Compound & Space group & System & Theory & Remark & Result \\
\hline
La$_3$Au$_3$Sb$_4$ & I$\bar{4}$3d & neutral La vacancy (VLa), La-rich & r2SCAN+rVV10 & - & unrelaxed formation energy E$_f$ 5.93 eV \\
RbAgSb$_2$S$_4$ & C2 & - & SG4 & - & lowest zone-center optical phonon frequency (negative if imaginary) -43.43 1/cm \\
GaMo4Se8 & F-43m & - & r2SCAN & - & E$_{coh}$ per atom 4.21 eV per atom; density ρ 6.69 g/cm3 \\
VW$_4$O$_{12}$ & I4/mmm & - & r2SCAN & - & lattice parameter along the a axis 7.528 Å; unit cell dimension c 7.263 Å \\
TiV$_3$O$_8$ & P1 & - & r2SCAN+U & - & atomic volume 11.6 Å3/atom \\
half-Heusler TiRhBi & - & - & r2SCAN & signs depend on the cell's orientation & piezoelectric matrix element d$_{14}$ (strain-charge form) -27.5 pC/N \\
Gd3AlVS7 & P63 & at 600 K & r2SCAN & - & lattice thermal conductivity κ$_L$ 1.1 W m-1 K-1; monoisotopic lattice thermal conductivity 1.1 W m-1 K-1; lattice thermal conductivity at a grain size of 100 nm 0.89 W m-1 K-1; lattice thermal diffusivity α$_L$ 0.56 mm²/s; constant-volume heat capacity 1.92 MJ/(m³ K); mode-heat-capacity-weighted average anharmonic linewidth as a percentage of frequency 3.5 \\
HfNbV$_2$N$_4$ & P3m1 & - & SevenNet-l3i5 (machine-learned potential) & doubtful: it relaxed to a cell whose proportions differ from the given one's by over 8% & elastic constant C$_{44}$ 20.31 GPa; polycrystalline Poisson's ratio ν (Hill average) 0.410; longitudinal acoustic velocity (polycrystalline average) 6.619 km/s; S-wave velocity of the polycrystalline material 2.590 km/s; Debye characteristic temperature from elastic data 404.2 K \\